{"formula": "zirconium telluride (Zr2Te3)", "sg": "C2/m", "xc": "r²SCAN+rVV10", "remark": "metallic, and in good metals electrons carry most of the heat", "bulk-to-shear modulus ratio": 1.60, "longitudinal wave velocity [km s⁻¹]": 3.91, "S-wave velocity V_S [km s⁻¹]": 2.28, "Debye sound velocity v_D [km s⁻¹]": 2.53, "θ_Debye [K]": 247, "κ_ph,min [W/(m K)]": 0.51}
{"formula": "Al2BiP", "sg": "I-42d", "xc": "r²SCAN+rVV10 shifted to the HSE06 gap", "refractive index in the long-wavelength limit": 3.21, "high-frequency relative permittivity": 10.3, "refractive index at a wavelength of 589 nm": 3.80, "double refraction at long wavelengths": 0.027, "589 nm birefringence": 0.016, "E_onset (direct absorption, α = 1/μm) [eV]": 2.21}